DFT results

With r2SCAN, we obtain for tetragonal Al2Ir (P4/mmm) an electronic density of states near the Fermi level (within about 0.4 eV) of 0.284 states/eV per atom.

Calculations on tetragonal H4LuTi (P4/mmm) with PBE yield an electronic density of states near the Fermi level (within about 0.4 eV) of 0.312 states/eV per atom and a mixing energy relative to LuH2 and TiH2 in the Fm-3m structure of 37.18 meV per atom.

Calculations on tetragonal HfN2Ti (P4/nmm) (2 + 2 superlattice) with PBEsol yield an electronic density of states near the Fermi level (within about 0.4 eV) of 0.374 states/eV per atom, a modulus of rigidity (Hill average) of 173.3 GPa, an E_VRH of 430.0 GPa, an isotropic Poisson ratio (VRH) of 0.240, an isotropic aggregate VP of 7.096 km/s and a polycrystalline shear wave velocity of 4.149 km/s.

With revPBE, we obtain for alpha-B2Mo an electronic density of states near the Fermi level (within about 0.4 eV) of 0.481 states/eV per atom.

Calculations on As_{Se} (next to 4 Mg and 2 Zn) in tetragonal MgSe2Zn (P4/mmm) (1 in 16) with r²SCAN+SOC yield an electronic density of states near the Fermi level (within about 0.4 eV) of 0.195 states/eV per atom.

Calculations on rhombohedral CGe3 (R3m) with r2SCAN yield an electronic density of states near the Fermi level (within about 0.4 eV) of 0.128 states/eV per atom.

With PBE, we obtain for tetragonal PSbSc2 (P4/mmm) an electronic density of states near the Fermi level (within about 0.4 eV) of 0.153 states/eV per atom and a mixing energy relative to ScSb and ScP in the Fm-3m structure of 131.4 meV per atom.

With PBEsol, we obtain for cubic CHf4N3 (Pm-3m) (remark: doubtful) an electronic density of states near the Fermi level (within about 0.4 eV) of 0.259 states/eV per atom and a mixing energy relative to HfC and HfN in the Fm-3m structure of -38.87 meV per atom.